Computed values

[r²SCAN] Bi₃CuS₅ (space group C2/m, monoclinic): stiffness coefficient c11 = 45.5 GPa, stiffness coefficient c12 = 22.2 GPa, stiffness coefficient c13 = 37.9 GPa, stiffness coefficient c22 = 81.4 GPa, stiffness coefficient c23 = 27.2 GPa, stiffness coefficient c33 = 92.4 GPa
[r²SCAN] MgHf₂N₃ (space group Pnma, orthorhombic): reflectance at a wavelength of 450 nm = 9 %, reflectance at a wavelength of 550 nm = 28 %, reflectance at a wavelength of 633 nm = 50 %, reflectance at a wavelength of 650 nm = 54 %
[MACE-MPA-0 (machine-learned potential)] WIr3 (space group Pm-3m): lowest optical-branch frequency at the BZ center (negative for an imaginary mode) = 106.1 1/cm
[r²SCAN] TiP (titanium phosphide) (space group P6₃/mmc, hexagonal), (0001) face, a half layer of P termination above Ti: out-of-plane displacement of outer phosphorus atoms (positive away from the slab centre) = -0.04 Å
[r²SCAN] Zr₄AgIn (space group P2/m, monoclinic): DOS within ~0.4 eV of E_F = 0.850 states/eV per atom
[r²SCAN] monoclinic bismuth scandate: density of states effective mass for electrons = 0.56 m_0, effective density of states at the conduction band edge at 300 K = 1.1e+19 per cm³, gap to the next-higher conduction band = 0.67 eV, effective mass of a hole (m*_h) = 3.2 m_0, valence band DOS mass = 5.3 m_0, effective density of states for holes at T = 300 K = 3e+20 per cm³
[PBEsol] La2ZnIn (space group Pmm2): ΔH_f = -0.38 eV per atom
[vdW-DF2] rock-salt tantalum carbide: elastic stiffness constant C33 = 611 GPa, elastic stiffness constant C44 = 158 GPa, elastic stiffness constant C66 = 158 GPa [experimental value: C44 = 153 GPa (B1, single crystal, ultrasonics)]
[r²SCAN+rVV10] MnPSe4 (space group C2/m): stiffness coefficient c11 = 34.7 GPa, stiffness coefficient c12 = 14.7 GPa, stiffness coefficient c13 = 17.8 GPa, stiffness coefficient c22 = 123 GPa, stiffness coefficient c23 = 32.1 GPa, stiffness coefficient c33 = 142 GPa
[r²SCAN] AcMnIO6 (space group P312): distance to the convex hull = 153 meV/atom, cohesive energy = 4.56 eV per atom, density = 6.33 g/cm³, formation enthalpy with spin-orbit coupling = -1.760 eV per atom
[r²SCAN+rVV10] 1L-SnS on a W(110) electrode (remark: the sheet didn't stay whole): unrelaxed interfacial cleavage energy = 3.881 J/m2, contact work function = 5.094 eV, vacuum level (VL) shift due to the added sheet = -0.693 eV
[r²SCAN+U] BaFe₂TiO₆ (space group Cm, monoclinic): density = 5.49 g/cm³, E_hull (compound itself excluded from the hull) = 27 meV/atom